Q: What does GGA-PBEsol give for monoclinic GeSn2N4 (space group P21/m, #11)?
A: The volume of the conventional unit cell is 212.3 Å³, the number of formula units Z is 2 and the volume per atom is 15.16 Å³.

Task: estimate the GGA-PBEsol result for hexagonal Pb3Se2Te (space group P-6m2, #187).
Answer: volume of the conventional unit cell 446.0 Å³ and number of formula units Z 2

Q: What does r²SCAN give for Fe2Al5Ge3 (space group P1)?
A: The volume of the conventional unit cell is 307.2 Å³ and the number of formula units Z is 2.

Task: estimate the HSEsol result for monoclinic Pb7Bi4Se13 (space group C2/m, #12).
Answer: volume of the conventional unit cell 1367 Å³ and number of atoms in the cell 48

Q: What does GFN1-xTB (tight binding) give for tetragonal GaAl4P5 (space group I-4, #82)?
A: The volume of the conventional unit cell (20 atoms) is 432.2 Å³ and the volume per atom is 21.61 Å³.

Q: What does r²SCAN give for tetragonal YPd4In8 (space group I4/mmm, #139)?
A: The volume of the conventional unit cell (26 atoms) is 527.0 Å³ and the volume per atom is 20.27 Å³.

Q: What does GGA-PBEsol give for orthorhombic Rh2CoNiTi2Al2 (space group Cmmm, #65)?
A: The volume of the conventional unit cell is 209.6 Å³ and the number of formula units Z is 2.

Task: estimate the r²SCAN result for TiNbMoSi6 (space group P2).
Answer: volume of the conventional unit cell (Z = 1) 125.5 Å³

Task: estimate the GGA-PBE result for cubic LuPd2Ga (space group Fm-3m, #225).
Answer: volume of the conventional unit cell (Z = 4) 281.3 Å³ and volume per atom 17.58 Å³

Task: estimate the GGA-PBEsol result for cubic SrCaTi2O6 (space group Fm-3m, #225).
Answer: volume of the conventional unit cell 462.5 Å³, number of formula units Z 4 and volume per atom 11.56 Å³

Task: estimate the r2SCAN+U result for Cu2Be5SiO8 (space group P2/m).
Answer: volume of the conventional unit cell (Z = 1) 125.0 Å³ and volume per atom 7.810 Å³

Q: What does MACE-MPA-0+D3(BJ) (machine-learned potential) give for thortveitite-type indium disilicate?
A: The volume of the conventional unit cell is 268.9 Å³ and the number of formula units Z is 2.